Computed values

ZnAg2Sr in R3m, (11-20) surface, slab thickness = 6.8 Å by DFT-r2SCAN (remark: doubtful: the cells may differ in a second way, such as a distortion that only some of them made, so their differences needn't come from the stated change) => distance between the film's outermost nuclei 5.237 Å